First-principles data

compound	space group	theory	bulk modulus [GPa]
LiMnO5P	P-1	r2SCAN+U	119
InIr2NiB	P4/mmm	r2SCAN meta-GGA	230